Task: estimate the r2SCAN+rVV10 result for Ba₈Rh₂Pt (C2/m, No. 12).
Answer: N(E_F) 0.68 per eV per atom

Q: What does r2SCAN shifted to the HSE06 gap + SOC give for K2Pb(SeO4)2 (R-3m)?
A: The long-wavelength refractive index is 1.81, the optical permittivity ε_opt is 3.26, the index of refraction at 589 nm is 1.84, the Δn (long-wavelength limit) is 0.007, the Δn(589 nm) is 0.005 and the ν_d is 36.

Q: What does r2SCAN give for MgZn2-type KAu₂?
A: The mean Bader basin volume V_Bader of K is 18.2 Å³ and the mean Bader basin volume V_Bader of Au is 25.1 Å³.

Task: estimate the r2SCAN+U+rVV10 result for MnRuO₃(SO₄) (C222₁, No. 20).
Answer: volume per atom 12.3 Å³ per atom

Task: estimate the r2SCAN+rVV10 result for Fm-3m BaO(100)/Pm-3m KZnF₃(110), fit 2.
Answer: W_sep 0.364 J/m2, shortest nearest-neighbour distance across the interface 2.70 Å and interface dipole potential step ΔV -0.488 eV

Task: estimate the r2SCAN with HSE06 band edges result for interstitial O in NaErO2 (C2/c).
Answer: zero-phonon line energy E_ZPL for capture of a hole by the defect with charge -1 3.39 eV, lattice reorganization energy λ (h⁺ capture, initial q = -1) 2.46 eV, avg. phonon energy (h⁺ capture at q = -1) 36 meV, HR factor S, lower limit (h⁺ capture, charge state -1) 68.4, classical hole capture barrier from the configuration coordinate diagram (initial charge -1) 0.09 eV and luminescence band maximum for radiative capture of a hole by the defect with charge -1 0.93 eV

Q: What does r2SCAN give for Ir₂ZrGa (I4/mmm, No. 139) (remark: metallic, and in good metals electrons carry most of the heat)?
A: The κ_el at 300 K from the Wiedemann–Franz relation is 64 W m-1 K-1, the bulk-to-shear modulus ratio is 2.62, the compressional wave velocity is 4.88 km s⁻¹, the speed of sound (transverse waves) is 2.46 km s⁻¹, the average sound velocity is 2.76 km s⁻¹, the Θ_D is 327 K and the minimum lattice thermal conductivity is 0.87 W m-1 K-1.

Q: What does r2SCAN give for NdTaO4 (C2/c)?
A: The Ta–O nearest-neighbor distance is 1.86 Å and the Nd–O nearest-neighbor distance is 2.39 Å.